Calculated properties

Within r²SCAN shifted to the HSE06 gap, CaScPu2O8 (Pmmn) is found to have a long-wavelength limit of the optical refractive index n∞ of 2.21, an electronic dielectric constant of 4.89, a refractive index n (λ = 589 nm) of 2.36, a static electronic birefringence of 0.391, a birefringence Δn at 589 nm of 0.579 and a photon energy at which the direct absorption coefficient reaches 1 μm⁻¹ of 2.69 eV.
SrLaMnNbO6 (Pc) was studied in r²SCAN+U, where its modulus of the lanthanum nuclear quadrupole coupling e²Qq/h equals 52.4 MHz, its frequency of the uppermost La NQR line equals 11.1 MHz, its electric field gradient Vzz at Mn equals -0.59 ×10²¹ V/m², its asymmetry parameter η of the Mn EFG tensor equals 0.86, its modulus of the manganese nuclear quadrupole coupling e²Qq/h equals 4.68 MHz and its frequency of the uppermost Mn NQR line equals 1.27 MHz.
Within r²SCAN+rVV10, RbMgAsI6 (P312) is found to have an in-plane (ab) electron effective mass of 1.8 m₀ and an effective electron mass in the c direction of 1.1 m₀.
SnGeF4 (P2_1) was studied in r²SCAN+rVV10, where its density equals 4.63 g/cm³, its E_compound − E_competing phases equals 50 meV per atom and its cohesive energy Ec equals 4.16 eV atom⁻¹.
SnTe3 (P2_1/m) was studied in optB86b-vdW, where its barrier height for layer gliding equals 20.35 meV/Å^2 and its interlayer sliding barrier (at the harder gap if there are two) equals 20.35 meV/Å^2.
Within DFT (r2SCAN), NiCu5Ge2 (Pbam) is found to have a small-sphere absorption in water over the 400–700 nm range of 24 μm²/μm³ and a small-sphere absorption in water over the 700–1350 nm range of 3.2 μm²/μm³.
Within r²SCAN+rVV10, Fm-3m Al(100) on P4/nmm LiOH(001) (remark: this method failed a lab check: work of separation) is found to have an interface separation energy of 0.238 J/m^2.
Within DFT (r2SCAN), Ba2ScMg3Sn4 (P-4m2) is found to have a real part of the dielectric function at 633 nm of 7.1 and a dielectric loss factor ε″ at 633 nm wavelength of 18.
Within HSE06+BSE, scheelite-type barium molybdate(VI) is found to have a binding energy of the lowest zero-momentum exciton of 2.012 eV, an EX (lowest bright state) of 3.906 eV and a refractive index n at 589 nm with electron-hole interaction of 1.982.
Within r²SCAN+U, MgMnSnO4 (Imma) (absolute temperature 600 K) is found to have a lattice thermal conductivity κL of 7.9 W/(m·K), an isotope-pure lattice thermal conductivity (LTC) of 7.9 W/(m·K), a phonon thermal conductivity κph in grains of size 100 nm of 4.8 W/(m·K), a lattice thermal diffusivity of 2.5 mm²/s, a heat capacity at constant volume (Cv) of 3.18 MJ/(m³ K) and a heat-capacity-weighted relative anharmonic linewidth (% of phonon frequency) of 3.1.
magnesium tellurite molybdate (MgMoTeO6) (P2_12_12) was studied in DFT (r2SCAN), where its Kurtz–Perry effective second-harmonic generation coefficient dKP equals 4.04 pm/V, its max. d_SHG (all polarizations parallel) equals 5.52 pm/V and its Miller's delta equals 0.120 pm/V.
Within PET-OMat-S (machine-learned potential), Ti4Al3 (I4/mmm) is found to have a minimum optical phonon frequency ω_min at the Γ point (imaginary modes negative) of 75.63 cm⁻¹.
Within hybrid DFT (HSE06), the zinc-vacancy pair (Zn_Ga–v_Ga) in wurtzite gallium mononitride (remark: Zn_Ga–v_Ga(0) can rearrange into a lower defect; the host may rearrange around Zn_Ga–v_Ga(0); Zn_Ga–v_Ga can rearrange into a lower defect) is found to have an E_bind (isolated defects minus complex) for neutral pair from neutral constituents of 1.22 eV.
Within r²SCAN50, Cd2ZnSSe2 (Cmc21) (+2.4% uniaxial strain along [100]) is found to have a calculated band gap of 4.48 eV.
Within r²SCAN+U, NaCoF3 (Pnma) (absolute temperature 300 K) is found to have a lattice thermal conductivity along the a axis within a single 100 nm grain of 2.2 W/(m·K), a b-axis κph within one 100 nm crystallite of 2.4 W/(m·K) and an intragrain lattice thermal conductivity along c for a grain size of 100 nm of 2.3 W/(m·K).
Within r²SCAN+SOC, electrons in MgGaAlSe4 (I-4) is found to have a maximum PF/τ at 300 K with a Seebeck coefficient of at least 100 μV/K in magnitude of 2.0 ×10¹⁰ W/(m K² s) and a maximum PF/τ at 600 K with a Seebeck coefficient of at least 100 μV/K in magnitude of 17 ×10¹⁰ W/(m K² s).